PET-OMat-S (machine-learned potential) run on Nb4ReMo [Cmmm] finished: unit-cell volume (Z = 2) = 206.8 Å³
SevenNet-0 (machine-learned potential) run on CaZrGeO5 [C2/c] finished: unit cell volume (Z = 4) = 445.2 Å³, volume per atom = 13.91 Å³
r2SCAN+D4 run on SmBi2O4Br [P4/mmm] finished: unit cell volume (Z = 1) = 141.0 Å³
GGA-PBEsol run on TiPd4 [I4/m] finished: unit cell volume = 145.9 Å³, number of atoms in the cell = 10
GFN1-xTB (tight binding) run on ordered GaAs0.8Sb0.2 [Imm2] finished: unit-cell volume = 500.2 Å³, number of atoms in the cell = 20, volume per atom = 25.01 Å³
r²SCAN run on MoNi2Ir [Pnma] finished: volume of the unit cell = 201.6 Å³, number of atoms in the cell = 16, volume per atom = 12.60 Å³
r²SCAN run on LiAl7O2N6 [Pbam] finished: conventional cell volume (Z = 4) = 660.5 Å³, volume per atom = 10.32 Å³
rMS-RPBEl run on Cr3W5 [Im-3m] finished: volume of the conventional unit cell (16 atoms) = 228.0 Å³
PET-OMAD-S (machine-learned potential) run on β-HGaO2 finished: unit-cell volume = 62.81 Å³, number of formula units Z = 2, volume per atom = 7.851 Å³
r2SCAN+rVV10 run on TaPtTe3 [P21/m] finished: conventional cell volume (Z = 8) = 1033 Å³
PET-MAD-S 1.6 (machine-learned potential) run on Y4Ag4Se3STe4 [Pm] finished: unit cell volume (16 atoms) = 431.0 Å³
r2SCAN+rVV10 run on ReO3F [P2/c] finished: volume of the unit cell = 405.3 Å³, number of atoms in the cell = 30, volume per atom = 13.51 Å³
MACE-MPA-0 (machine-learned potential) run on Sr2Ag2CuO2Se2 [I4/mmm] finished: unit cell volume (Z = 2) = 334.8 Å³
MACE-MPA-0 (machine-learned potential) run on La3TaO7 [C2221] finished: unit cell volume (Z = 4) = 681.2 Å³
OFR2 run on Sr2ScWS3O3 [Cm] finished: volume of the unit cell (20 atoms) = 352.6 Å³, volume per atom = 17.63 Å³
GGA-PBEsol run on Sb2MnFeO6 [R3] (remark: not the ground state) finished: unit cell volume (hexagonal axes) = 356.9 Å³, number of atoms in the cell = 30, volume per atom = 11.90 Å³
r2SCAN+rVV10 run on cubic Cs3Sb [Fm-3m] finished: unit cell volume = 749.4 Å³, number of formula units Z = 4, volume per atom = 46.84 Å³
HSE06+D3 run on In2Ga2SSe3 [Cm] finished: conventional cell volume = 426.6 Å³, number of formula units Z = 2
PET-MAD-S 1.6 (machine-learned potential) run on Hg5ZnSe3Te3 [P3m1] finished: cell volume = 377.3 Å³, number of atoms in the cell = 12
r²SCAN run on La3PbB [Pm-3m] finished: unit cell volume (5 atoms) = 152.7 Å³
r²SCAN run on Ta3TiCo12 [Immm] (remark: doubtful) finished: volume of the conventional unit cell (32 atoms) = 386.3 Å³
MACE-MPA-0 (machine-learned potential) run on GeSb2Te4 [I-4m2] finished: volume of the unit cell = 449.2 Å³, number of formula units Z = 2, volume per atom = 32.09 Å³
EAM (force field) run on Ti2Ni3 [I4/mmm] (remark: doubtful: it relaxed to a cell whose proportions differ from the given one's by over 8%) finished: cell volume = 135.1 Å³, number of formula units Z = 2
MS-B86bl run on ordered Hf0.5Ti1.5Sn [P-3m1] finished: cell volume = 229.6 Å³, number of atoms in the cell = 12, volume per atom = 19.13 Å³